First-principles data

## PtAgCuAl3 (space group Pmm2, #25), neutral platinum antisite on the silver site (Pt_Ag), supercell of 24 atoms
r2SCAN+SOC results
density of states within about 0.4 eV of the Fermi energy: 0.379 states/eV per atom

## CuScTe2 (space group C2/m), holes
r2SCAN with spin–orbit coupling results
remark: The undoped crystal's own electrons and holes change the coefficient by 10 μV/K or more up to 10¹⁸ per cm³ at 300 K, up to 10¹⁹ at 600 K and up to 10²⁰ at 900 K, and the second set's often at heavier doping and lower temperature too. Those values hang on the gap, and on giving electrons and holes the same relaxation time. r2SCAN usually makes a gap too narrow. HSE06 gives these bands a gap of 0.48 eV
highest power factor normalised by the relaxation time at 300 K with a Seebeck coefficient of magnitude no less than 100 microvolts per K: 4.2 ×10¹⁰ W/(m K² s)
highest power factor normalised by the relaxation time at 900 K with a Seebeck coefficient of magnitude no less than 100 microvolts per K: 24 ×10¹⁰ W/(m K² s)